Cu2HgGeS2Te2 (space group Fmm2) / PBEsol / bulk modulus: 63 GPa